According to PET-OMat-S (machine-learned potential), Cu₂TaTi (space group Pmmm, No. 47) has a lowest optical phonon at the zone centre (negative if imaginary) of 101.7 cm⁻¹. According to DFT (PBE), Ca₃BN₃ (space group P4/mmm, No. 123) (-3.6% equibiaxial strain in (001)) has a lowest optical phonon at the zone centre (negative if imaginary) of 106.8 cm⁻¹.